Simulation summary

Fe2Al5Ge3 (P3m1) / r2SCAN (remark: the magnetic order is undecided) / magnetic moment 1.31 μB/formula unit
SrMn7O12 (Im-3) / r2SCAN / magnetic moment 27.0 μB per formula unit
Pu3Sn (P4mm) / PBEsol / total spin moment 0.00 μB/formula unit
Cd5MnPt6 (Immm) / r2SCAN+rVV10 (remark: another spin order may be lower) / magnetic moment 4.62 μB per formula unit
Er2Al3Si2 (C2/m) / r2SCAN (remark: 4f moments left out) / magnetic moment 0.00 μB/formula unit
Sr2Pt7AlAs3 (I-4m2) / PBEsol / net magnetic moment 0.00 μB per formula unit
Th2Ir2Pt4Ga (C2/m) / r2SCAN / net moment 0.00 μB/formula unit
Sc3ReO (C2/m) / r2SCAN / net magnetisation 0.00 μB per formula unit
AlSbO4 (I41md) / r2SCAN / net moment 0.00 μB/formula unit
V4AlSn (P4/mmm) / r2SCAN / net magnetisation 0.00 μB per formula unit
NbAl12 (Im-3) / r2SCAN / total spin moment 0.00 μB/formula unit
Fe8PdGa7Te8O48 (C2) / r2SCAN (remark: the magnetic order is undecided) / magnetic moment 1.00 μB/formula unit